DFT results

Task: estimate the MACE-MPA-0 (machine-learned potential) result for NiAs-type CrTe in P6_3/mmc.
Answer: unit cell volume 93.31 Å³ and number of atoms in the cell 4

Q: What does DFT-PBEsol give for Nb4Sn3 in I4/mmm?
A: The unit cell volume is 268.0 Å³ and the number of atoms in the cell is 14.